Calculated properties

In2AlNAs2 (space group I-4m2), -0.5% biaxial strain in the (001) plane; r²SCAN; lowest ω_opt(Γ) (< 0 if imaginary): 71.57 cm-1
AlGaCdSSe3 (space group P1), +2% biaxial strain in the (001) plane, other dimensions held; SevenNet-0 (machine-learned potential); lowest ω_opt(Γ) (< 0 if imaginary): 59.80 cm-1
MgCaAsO4F (space group C2/c); r²SCAN; lowest ω_opt(Γ) (< 0 if imaginary): 53.73 cm-1; orientationally averaged electronic relative permittivity εr,∞: 2.812; n∞ (orientational average): 1.677; vs measured: refractive index 1.66 (tilasite, single crystal, at 589 nm, single listed index)
ZnCuTiMg (space group F-43m); PBEsol; lowest ω_opt(Γ) (< 0 if imaginary): 128.6 cm-1
Ga2Hg2S3Te (space group P3m1), at 1 GPa; LDA; lowest ω_opt(Γ) (< 0 if imaginary): 10.23 cm-1
chalcopyrite CdGeP2, +1% biaxial strain in the (001) plane; PBEsol; lowest ω_opt(Γ) (< 0 if imaginary): 60.62 cm-1
CuV5 (space group Cmmm); r²SCAN; lowest ω_opt(Γ) (< 0 if imaginary): 153.7 cm-1
L12 SnPd3, -0.75% biaxial strain in the (111) plane; LDA; lowest ω_opt(Γ) (< 0 if imaginary): 116.3 cm-1
HgCd6Se3Te4 (space group R3m); MACE-MPA-0 (machine-learned potential); lowest ω_opt(Γ) (< 0 if imaginary): 15.25 cm-1
Zn2InGa3O8 (space group R-3m); MACE-MPA-0 (machine-learned potential); lowest ω_opt(Γ) (< 0 if imaginary): 98.60 cm-1
AlCuOs (space group P4/nmm); r²SCAN; lowest ω_opt(Γ) (< 0 if imaginary): 85.89 cm-1
SnZnO3 (space group C2/m); r2SCAN+rVV10; lowest ω_opt(Γ) (< 0 if imaginary): 99.94 cm-1
HfLiNO (space group Pmmn); MACE-MPA-0 (machine-learned potential); lowest ω_opt(Γ) (< 0 if imaginary): 90.83 cm-1
Ti2PtPdGa2 (space group P-6m2), at 16 GPa; r²SCAN; lowest ω_opt(Γ) (< 0 if imaginary): 75.97 cm-1
CdRb2F4 (space group I4/mmm); MACE-MPA-0 (machine-learned potential); lowest ω_opt(Γ) (< 0 if imaginary): 51.36 cm-1
SnZrY (space group P4/nmm); SevenNet-0 (machine-learned potential); lowest ω_opt(Γ) (< 0 if imaginary): 60.46 cm-1